Computed values

Task: estimate the HSE06 with spin–orbit coupling result for hole transport in YScTeO6 (space group P-31c, trigonal) (remark: The holes are so heavy that they may hop rather than move in bands, which the calculation assumes).
Answer: S at carrier concentration 1e+18 cm⁻³ and T = 600 K 872 μV K⁻¹, S at carrier concentration 1e+19 cm⁻³ and T = 600 K 674 μV K⁻¹, S at carrier concentration 1e+20 cm⁻³ and T = 600 K 476 μV K⁻¹ and S at carrier concentration 1e+21 cm⁻³ and T = 600 K 278 μV K⁻¹

Q: What does r2SCAN with spin–orbit coupling give for n-type conduction in Li8N2Se (space group I4_1md, tetragonal)?
A: The S at carrier concentration 1e+18 cm⁻³ and T = 600 K is -455 μV K⁻¹, the S at carrier concentration 1e+19 cm⁻³ and T = 600 K is -262 μV K⁻¹, the S at carrier concentration 1e+20 cm⁻³ and T = 600 K is -105 μV K⁻¹ and the S at carrier concentration 1e+21 cm⁻³ and T = 600 K is -83 μV K⁻¹.

Task: estimate the r2SCAN with spin–orbit coupling result for electrons in RhSnSbO6 (space group P42nm).
Answer: S at carrier concentration 1e+18 cm⁻³ and T = 600 K -564 μV K⁻¹, S at carrier concentration 1e+19 cm⁻³ and T = 600 K -369 μV K⁻¹, S at carrier concentration 1e+20 cm⁻³ and T = 600 K -194 μV K⁻¹ and S at carrier concentration 1e+21 cm⁻³ and T = 600 K -82 μV K⁻¹

Task: estimate the HSE06 with spin–orbit coupling result for n-type conduction in 1T-HfS2 (space group P-3m1, trigonal).
Answer: S at carrier concentration 1e+18 cm⁻³ and T = 600 K -708 μV K⁻¹, S at carrier concentration 1e+19 cm⁻³ and T = 600 K -510 μV K⁻¹, S at carrier concentration 1e+20 cm⁻³ and T = 600 K -315 μV K⁻¹ and S at carrier concentration 1e+21 cm⁻³ and T = 600 K -138 μV K⁻¹

Task: estimate the r2SCAN with spin–orbit coupling result for n-type conduction in Ba5Sb3F (space group I4/mcm, tetragonal) (remark: The undoped crystal's own electrons and holes change the coefficient by 10 μV/K or more up to 10¹⁸ per cm³ at 900 K, and the second set's often at heavier doping and lower temperature too. Those values hang on the gap, and on giving electrons and holes the same relaxation time. r2SCAN usually makes a gap too narrow. HSE06 gives these bands a gap of 0.95 eV).
Answer: S at carrier concentration 1e+18 cm⁻³ and T = 600 K -582 μV K⁻¹, S at carrier concentration 1e+19 cm⁻³ and T = 600 K -389 μV K⁻¹, S at carrier concentration 1e+20 cm⁻³ and T = 600 K -217 μV K⁻¹ and S at carrier concentration 1e+21 cm⁻³ and T = 600 K -67 μV K⁻¹

Q: What does HSE06 with spin–orbit coupling give for n-type conduction in SrGeWO6 (space group P312, trigonal)?
A: The S at carrier concentration 1e+18 cm⁻³ and T = 600 K is -604 μV K⁻¹, the S at carrier concentration 1e+19 cm⁻³ and T = 600 K is -406 μV K⁻¹, the S at carrier concentration 1e+20 cm⁻³ and T = 600 K is -217 μV K⁻¹ and the S at carrier concentration 1e+21 cm⁻³ and T = 600 K is -65 μV K⁻¹.

Q: What does HSE06 with spin–orbit coupling give for hole transport in Ba2Ca3Bi4 (space group P2_1/c, monoclinic)?
A: The S at carrier concentration 1e+18 cm⁻³ and T = 600 K is 193 μV K⁻¹, the S at carrier concentration 1e+19 cm⁻³ and T = 600 K is 300 μV K⁻¹, the S at carrier concentration 1e+20 cm⁻³ and T = 600 K is 161 μV K⁻¹ and the S at carrier concentration 1e+21 cm⁻³ and T = 600 K is 27 μV K⁻¹.

Q: What does r2SCAN with spin–orbit coupling give for n-type conduction in ordered Mg0.5Cd0.5Se (space group Cm, monoclinic)?
A: The S at carrier concentration 1e+18 cm⁻³ and T = 600 K is -360 μV K⁻¹, the S at carrier concentration 1e+19 cm⁻³ and T = 600 K is -175 μV K⁻¹ and the S at carrier concentration 1e+20 cm⁻³ and T = 600 K is -54 μV K⁻¹.

Q: What does HSE06 with spin–orbit coupling give for n-type conduction in NaCuO2 (space group C2/m, monoclinic)?
A: The S at carrier concentration 1e+18 cm⁻³ and T = 600 K is -684 μV K⁻¹, the S at carrier concentration 1e+19 cm⁻³ and T = 600 K is -486 μV K⁻¹, the S at carrier concentration 1e+20 cm⁻³ and T = 600 K is -292 μV K⁻¹ and the S at carrier concentration 1e+21 cm⁻³ and T = 600 K is -129 μV K⁻¹.

Task: estimate the HSE06 with spin–orbit coupling result for n-type conduction in perovskite ZnGeO3 (space group Pnma, orthorhombic).
Answer: S at carrier concentration 1e+18 cm⁻³ and T = 600 K -414 μV K⁻¹, S at carrier concentration 1e+19 cm⁻³ and T = 600 K -223 μV K⁻¹ and S at carrier concentration 1e+20 cm⁻³ and T = 600 K -75 μV K⁻¹

Task: estimate the HSE06 with spin–orbit coupling result for hole transport in Cd2Sn2SbP3 (space group C2, monoclinic).
Answer: S at carrier concentration 1e+18 cm⁻³ and T = 600 K 562 μV K⁻¹, S at carrier concentration 1e+19 cm⁻³ and T = 600 K 368 μV K⁻¹, S at carrier concentration 1e+20 cm⁻³ and T = 600 K 197 μV K⁻¹ and S at carrier concentration 1e+21 cm⁻³ and T = 600 K 84 μV K⁻¹

Task: estimate the HSE06 with spin–orbit coupling result for n-type conduction in Sr2ZnAs2 (space group Cmc2_1, orthorhombic).
Answer: S at carrier concentration 1e+18 cm⁻³ and T = 600 K -365 μV K⁻¹, S at carrier concentration 1e+19 cm⁻³ and T = 600 K -191 μV K⁻¹ and S at carrier concentration 1e+20 cm⁻³ and T = 600 K -104 μV K⁻¹

Task: estimate the r2SCAN with spin–orbit coupling result for hole transport in Ta2W2O11 (space group R-3m, rhombohedral).
Answer: S at carrier concentration 1e+18 cm⁻³ and T = 600 K 838 μV K⁻¹, S at carrier concentration 1e+19 cm⁻³ and T = 600 K 640 μV K⁻¹, S at carrier concentration 1e+20 cm⁻³ and T = 600 K 441 μV K⁻¹ and S at carrier concentration 1e+21 cm⁻³ and T = 600 K 241 μV K⁻¹

Q: What does HSE06 with spin–orbit coupling give for holes in CaAl2O4 (space group P21/c) (remark: The holes are so heavy that they may hop rather than move in bands, which the calculation assumes)?
A: The S at carrier concentration 1e+18 cm⁻³ and T = 600 K is 837 μV K⁻¹, the S at carrier concentration 1e+19 cm⁻³ and T = 600 K is 638 μV K⁻¹, the S at carrier concentration 1e+20 cm⁻³ and T = 600 K is 440 μV K⁻¹ and the S at carrier concentration 1e+21 cm⁻³ and T = 600 K is 244 μV K⁻¹.

Task: estimate the HSE06 with spin–orbit coupling result for holes in Ag2BeGeO4 (space group I-4).
Answer: S at carrier concentration 1e+18 cm⁻³ and T = 600 K 844 μV K⁻¹, S at carrier concentration 1e+19 cm⁻³ and T = 600 K 646 μV K⁻¹, S at carrier concentration 1e+20 cm⁻³ and T = 600 K 448 μV K⁻¹ and S at carrier concentration 1e+21 cm⁻³ and T = 600 K 250 μV K⁻¹

Q: What does r2SCAN with spin–orbit coupling give for holes in RbAuF6 (space group R-3) (remark: The holes are so heavy that they may hop rather than move in bands, which the calculation assumes)?
A: The S at carrier concentration 1e+18 cm⁻³ and T = 600 K is 851 μV K⁻¹, the S at carrier concentration 1e+19 cm⁻³ and T = 600 K is 652 μV K⁻¹, the S at carrier concentration 1e+20 cm⁻³ and T = 600 K is 454 μV K⁻¹ and the S at carrier concentration 1e+21 cm⁻³ and T = 600 K is 251 μV K⁻¹.

Task: estimate the r2SCAN with spin–orbit coupling result for holes in AgTaTeO6 (space group P-31c) (remark: The undoped crystal's own electrons and holes change the coefficient by 10 μV/K or more up to 10¹⁹ per cm³ at 900 K, and the second set's often at heavier doping and lower temperature too. Those values, of which some even have their sign reversed, hang on the gap, and on giving electrons and holes the same relaxation time. r2SCAN usually makes a gap too narrow. HSE06 gives these bands a gap of 2.26 eV).
Answer: S at carrier concentration 1e+18 cm⁻³ and T = 600 K 781 μV K⁻¹, S at carrier concentration 1e+19 cm⁻³ and T = 600 K 584 μV K⁻¹, S at carrier concentration 1e+20 cm⁻³ and T = 600 K 386 μV K⁻¹ and S at carrier concentration 1e+21 cm⁻³ and T = 600 K 194 μV K⁻¹

Task: estimate the HSE06 with spin–orbit coupling result for hole transport in Ca2InN (space group Cmcm, orthorhombic).
Answer: S at carrier concentration 1e+18 cm⁻³ and T = 600 K 19 μV K⁻¹, S at carrier concentration 1e+19 cm⁻³ and T = 600 K 19 μV K⁻¹, S at carrier concentration 1e+20 cm⁻³ and T = 600 K 19 μV K⁻¹ and S at carrier concentration 1e+21 cm⁻³ and T = 600 K 16 μV K⁻¹

Task: estimate the HSE06 with spin–orbit coupling result for n-type conduction in Hf2ZrNi4Bi4 (space group I-42m, tetragonal).
Answer: S at carrier concentration 1e+18 cm⁻³ and T = 600 K -548 μV K⁻¹, S at carrier concentration 1e+19 cm⁻³ and T = 600 K -413 μV K⁻¹, S at carrier concentration 1e+20 cm⁻³ and T = 600 K -230 μV K⁻¹ and S at carrier concentration 1e+21 cm⁻³ and T = 600 K -91 μV K⁻¹

Q: What does r2SCAN with spin–orbit coupling give for n-type conduction in 3R-MoSeS (remark: The undoped crystal's own electrons and holes change the coefficient by 10 μV/K or more up to 10¹⁸ per cm³ at 900 K, and the second set's often at heavier doping and lower temperature too. Those values hang on the gap, and on giving electrons and holes the same relaxation time. r2SCAN usually makes a gap too narrow. HSE06 gives these bands a gap of 1.33 eV)?
A: The S at carrier concentration 1e+18 cm⁻³ and T = 600 K is -730 μV K⁻¹, the S at carrier concentration 1e+19 cm⁻³ and T = 600 K is -533 μV K⁻¹, the S at carrier concentration 1e+20 cm⁻³ and T = 600 K is -337 μV K⁻¹ and the S at carrier concentration 1e+21 cm⁻³ and T = 600 K is -157 μV K⁻¹.

Task: estimate the r2SCAN with spin–orbit coupling result for n-type conduction in CsSCN (space group Pnma, orthorhombic).
Answer: S at carrier concentration 1e+18 cm⁻³ and T = 600 K -702 μV K⁻¹, S at carrier concentration 1e+19 cm⁻³ and T = 600 K -504 μV K⁻¹, S at carrier concentration 1e+20 cm⁻³ and T = 600 K -307 μV K⁻¹ and S at carrier concentration 1e+21 cm⁻³ and T = 600 K -125 μV K⁻¹

Task: estimate the r2SCAN with spin–orbit coupling result for hole transport in PdSi3P2 (space group P1, triclinic) (remark: The undoped crystal's own electrons and holes change the coefficient by 10 μV/K or more up to 10¹⁸ per cm³ at 300 K, up to 10¹⁹ at 600 K and up to 10²⁰ at 900 K, and the second set's often at heavier doping and lower temperature too. Those values, of which some even have their sign reversed, hang on the gap, and on giving electrons and holes the same relaxation time. r2SCAN usually makes a gap too narrow. HSE06 gives these bands a gap of 0.35 eV).
Answer: S at carrier concentration 1e+18 cm⁻³ and T = 600 K -1 μV K⁻¹, S at carrier concentration 1e+19 cm⁻³ and T = 600 K 114 μV K⁻¹, S at carrier concentration 1e+20 cm⁻³ and T = 600 K 199 μV K⁻¹ and S at carrier concentration 1e+21 cm⁻³ and T = 600 K 81 μV K⁻¹

Q: What does HSE06 with spin–orbit coupling give for n-type conduction in In2AlAsSe3 (space group Cm, monoclinic)?
A: The S at carrier concentration 1e+18 cm⁻³ and T = 600 K is -349 μV K⁻¹, the S at carrier concentration 1e+19 cm⁻³ and T = 600 K is -167 μV K⁻¹ and the S at carrier concentration 1e+20 cm⁻³ and T = 600 K is -60 μV K⁻¹.

Task: estimate the HSE06 with spin–orbit coupling result for electrons in Ba2ZnSb2 (space group Ibam).
Answer: S at carrier concentration 1e+18 cm⁻³ and T = 600 K -506 μV K⁻¹, S at carrier concentration 1e+19 cm⁻³ and T = 600 K -404 μV K⁻¹, S at carrier concentration 1e+20 cm⁻³ and T = 600 K -218 μV K⁻¹ and S at carrier concentration 1e+21 cm⁻³ and T = 600 K -83 μV K⁻¹